Simulation summary

BaAg2Sn2 (space group I4/mmm)
functional: r²SCAN
E_above_hull: 0.0 meV per atom
cohesive energy of the solid: 3.29 eV atom⁻¹
DOS at the Fermi level: 0.35 per eV per atom
Sommerfeld parameter γ from the bare DOS at EF: 4.15 mJ/(mol K²)
crystallographic density Dx: 7.25 g/cm³
formation energy with SOC: -0.432 eV atom⁻¹
experiment: density 7.47 g/cm³ (ThCr2Si2 type, X-ray density, X-ray diffraction)

TiTa5Mn4 (space group P4/mmm)
functional: r²SCAN
E_above_hull: 24 meV per atom
cohesive energy of the solid: 5.82 eV atom⁻¹
DOS at the Fermi level: 0.40 per eV per atom
Sommerfeld parameter γ from the bare DOS at EF: 9.5 mJ/(mol K²)
crystallographic density Dx: 13.19 g/cm³
formation energy with SOC: -0.101 eV atom⁻¹